DFT results

| Formula | Symmetry | Method | Result |
|---|---|---|---|
| Ti2Rh6B | Fm-3m | LDA | unit cell volume 465.1 Å³; number of formula units Z 4 |
| Sc2Zr3TaN6 | C2/m, No. 12 | r2SCAN | conventional cell volume 275.8 Å³; number of atoms in the cell 24 |
| HfWN2 | P-6, No. 174 | PET-OMat-S (machine-learned potential) | unit cell volume 141.1 Å³; number of atoms in the cell 12; volume per atom 11.75 Å³ |
| AgPtCu4 | F-43m | r2SCAN | volume of the unit cell 312.4 Å³; number of atoms in the cell 24 |